First-principles data

crystal & symmetry & theory & remark & result \\
\hline
Zn3Sn5O8 & P4mm & r²SCAN+rVV10 & - & unit cell volume (16 atoms) 261.0 Å³; volume per atom 16.31 Å³ \\
Co$_{4}$AuGa$_{5}$ & No. 123 & SevenNet-l3i5 (machine-learned potential) & - & unit cell volume 130.8 Å³; number of atoms in the cell 10 \\
Ta$_{3}$Fe$_{3}$Ni$_{3}$AlGa$_{2}$ & No. 44 & DFT-r2SCAN & - & unit cell volume (Z = 2) 315.1 Å³; volume per atom 13.13 Å³ \\
ruthenium & No. 42 & PET-OMAD-S (machine-learned potential) & - & unit cell volume 161.5 Å³; number of atoms in the cell 12 \\
SnSi$_{3}$C$_{2}$Ge$_{2}$ & No. 38 & MACE-MPA-0 (machine-learned potential) & doubtful: it relaxed to a cell whose proportions differ from the given one's by over 8% & unit cell volume 267.1 Å³; number of formula units Z 2; volume per atom 16.70 Å³ \\
LiCoMnF$_{6}$ & No. 102 & r²SCAN+U & - & unit cell volume 202.3 Å³; number of atoms in the cell 18; volume per atom 11.24 Å³ \\
ordered Cs$_{2}$Mg$_{0.5}$Cd$_{0.5}$Se$_{2}$ & No. 23 & r²SCAN+rVV10 & - & unit cell volume 743.6 Å³; number of atoms in the cell 20; volume per atom 37.18 Å³ \\
ordered Sc$_{2}$AgIn$_{0.5}$Al$_{0.5}$ & No. 166 & DFT-PBEsol & - & unit cell volume (hexagonal axes) 481.5 Å³; number of atoms in the cell 24 \\
Ba$_{3}$ThTl$_{2}$Pb$_{6}$ & No. 164 & r²SCAN+rVV10 & - & unit cell volume (Z = 1) 419.3 Å³ \\
NbW2B6 & P6/mmm & DFT-r2SCAN & - & unit cell volume 80.01 Å³; number of formula units Z 1; volume per atom 8.890 Å³ \\
Zn$_{5}$S$_{2}$Te$_{3}$ & No. 119 & MACE-MPA-0 (machine-learned potential) & - & unit cell volume 515.7 Å³; number of formula units Z 2 \\
Ag$_{2}$PdBr$_{6}$ & No. 148 & rev-vdW-DF2 & - & unit cell volume (hexagonal axes) 696.6 Å³; number of formula units Z 3 \\